SbTeBr (space group P21/m) was studied in HSE06+D3(BJ), where its volume of the conventional unit cell (6 atoms) equals 191.0 Å³.
Within MACE-MPA-0 (machine-learned potential), MoVSe4 (space group Pc) is found to have a cell volume of 245.8 Å³ and a number of formula units Z of 2.